DFT results

Q: What does r²SCAN give for LiTi2As3O12 (R-3c, rhombohedral)?
A: The cell volume (hexagonal axes) is 1446 Å³ and the number of formula units Z is 6.

Task: estimate the PBE+D3 result for NaCl-type AgI.
Answer: unit cell volume 226.9 Å³ and number of formula units Z 4

Task: estimate the GGA-PBEsol result for Al3In4As4Sb3 (R3m, rhombohedral).
Answer: cell volume V (hexagonal axes) 1200 Å³ and number of atoms in the cell 42

Q: What does r²SCAN give for GaAs?
A: The unit cell volume is 183.2 Å³ and the number of atoms in the cell is 8.

Task: estimate the DFT-LDA result for cubic diamond (C).
Answer: cell volume V 44.30 Å³ and number of atoms in the cell 8

Task: estimate the PET-MAD-S 1.6 (machine-learned potential) result for Pd2NbZr7 (Amm2, orthorhombic).
Answer: unit cell volume 412.7 Å³ and number of formula units Z 2

Task: estimate the r²SCAN result for IrK4O5 (P-1, triclinic).
Answer: volume of the conventional unit cell (20 atoms) 323.2 Å³

Task: estimate the r²SCAN result for AlB8 (P-1, triclinic).
Answer: unit cell volume (Z = 7) 499.6 Å³

Task: estimate the PET-OMat-S+D3(BJ) (machine-learned potential) result for Be2HgCdS4 (P3m1, trigonal).
Answer: volume of the unit cell 153.8 Å³, number of atoms in the cell 8 and volume per atom 19.23 Å³

Q: What does TM give for YAg2NaCl6 (R-3, rhombohedral)?
A: The unit cell volume (hexagonal axes, Z = 3) is 746.8 Å³ and the volume per atom is 24.89 Å³.

Q: What does HSE give for GaNb (Cmcm, orthorhombic)?
A: The unit cell volume (Z = 4) is 131.1 Å³.

Q: What does PET-OMat-S (machine-learned potential) give for AlPt2Mg (P4/mmm, tetragonal)?
A: The unit cell volume (4 atoms) is 61.35 Å³ and the volume per atom is 15.34 Å³.